Simulation summary

We ran r²SCAN+D3(BJ) on GaAlMg2S5 (space group C2/m) and found that its volume of the unit cell is 708.3 Å³ and its number of atoms in the cell is 36. When MoHoO4Br (space group C2/m) is calculated with r²SCAN+rVV10, the volume of the unit cell is 482.7 Å³ and the number of atoms in the cell is 28. When Fe3Mn2 (space group C2/m) is calculated with SevenNet-0 (machine-learned potential), the volume of the unit cell (Z = 2) is 105.8 Å³. We ran MACE-MPA-0 (machine-learned potential) on AlGaP2 (space group P3m1) and found that its volume of the unit cell is 83.76 Å³ and its number of atoms in the cell is 4.